{"formula": "cubic Fr2LiCmI6", "sg": "No. 225", "xc": "r²SCAN+rVV10", "unit-cell volume (40 atoms) [Å³]": 1721, "volume per atom [Å³]": 43.02}
{"formula": "orthorhombic ZrVNb6", "sg": "No. 38", "xc": "DFT-PBEsol", "cell volume V (Z = 2) [Å³]": 279.0}
{"formula": "monoclinic RbTlCuAuI4", "sg": "No. 5", "xc": "DFT-HSE06", "unit cell volume [Å³]": 683.2, "number of atoms in the cell": 16, "volume per atom [Å³]": 42.70}
{"formula": "Sn2Sb3O10", "sg": "C2/m", "xc": "DFT-PBEsol", "unit-cell volume [Å³]": 403.1, "number of atoms in the cell": 30}